| compound | symmetry | theory | volume of the conventional unit cell (Z = 4) [Å³] | volume per atom [Å³] |
|---|---|---|---|---|
| MgYNO | Pca21 | SevenNet-0 (machine-learned potential) | 212.7 | 13.29 |